Q: What does hybrid DFT (HSE06) give for Hf2PdO (space group Cmcm)?
A: The unit-cell volume (Z = 4) is 239.8 Å³.